Crystal & Space group & Functional & Result \\
\hline
PdRhTe2 & P-3m1 & r2SCAN+rVV10 & cell volume (Z = 1) 82.72 Å³ \\
Ge2CuS3 & P-3m1 & WC & cell volume (6 atoms) 100.9 Å³ \\
Zr3Ni4Si3Ge & Imm2 & MACE-MPA-0 (machine-learned potential) & cell volume 322.1 Å³; number of atoms in the cell 22 \\
FeCr3S6 & R3 & r²SCAN & cell volume (hexagonal axes) 555.3 Å³; number of formula units Z 3; volume per atom 18.51 Å³ \\
GeSi2 & I4_1/amd & r2SCAN+rVV10 & cell volume (12 atoms) 249.4 Å³; volume per atom 20.78 Å³ \\
Cu4Ti3O8 & R-3m & r2SCAN+U & cell volume (hexagonal axes, 45 atoms) 533.2 Å³; volume per atom 11.85 Å³ \\
Ag2MoO4 (silver molybdate) & Fd-3m & GGA-PBE & cell volume (56 atoms) 838.9 Å³ \\
Ni3PdSi4 & P2_1/m & r²SCAN & cell volume 202.2 Å³; number of formula units Z 2; volume per atom 12.64 Å³ \\
IrGa2O6 & Pnnm & MACE-MPA-0 (machine-learned potential) & cell volume (18 atoms) 201.0 Å³ \\
InAl5P3Bi3 & P3m1 & vdW-DF-cx & cell volume 326.7 Å³; number of atoms in the cell 12; volume per atom 27.22 Å³ \\
Ag16CdIn15Se16S15I & P1 & HSEsol & cell volume 1647 Å³; number of atoms in the cell 64; volume per atom 25.74 Å³ \\
HfMo2O8 & P-3m1 & r2SCAN+rVV10 & cell volume (Z = 1) 168.7 Å³ \\
SrAgIn & Imm2 & r²SCAN & cell volume 330.7 Å³; number of formula units Z 4 \\
PmAg3Te3 & R-3 & HSE & cell volume (hexagonal axes, 42 atoms) 1205 Å³ \\
Ba39TcBi16O16 & I4/mmm & r2SCAN+rVV10 & cell volume (Z = 2) 4830 Å³ \\
D022 tantalum trialuminide & I4/mmm & PET-MAD-S 1.6 (machine-learned potential) & cell volume 124.9 Å³; number of atoms in the cell 8 \\
ZrTi3O8 & Immm & GFN1-xTB (tight binding) & cell volume (24 atoms) 234.2 Å³ \\
In2GaAlSb3P & Cm & r²SCAN & cell volume 474.1 Å³; number of formula units Z 2 \\
NaCaP & F-43m & r²SCAN & cell volume 308.8 Å³; number of formula units Z 4 \\
cubic double perovskite strontium chromium rhenium oxide & - & PBE+U & cell volume 498.0 Å³; number of formula units Z 4 \\
Sr6Mg23 & Fm-3m & r²SCAN & cell volume 3304 Å³; number of formula units Z 4 \\
BaCdGeS4 & Fdd2 & r2SCAN+rVV10 & cell volume (Z = 32) 5905 Å³ \\
CaIn2PbCl6 & R3 & r²SCAN & cell volume (hexagonal axes, Z = 3) 959.2 Å³ \\
LaPd2Ga & R-3m & r²SCAN & cell volume (hexagonal axes) 248.9 Å³; number of formula units Z 3; volume per atom 20.74 Å³ \\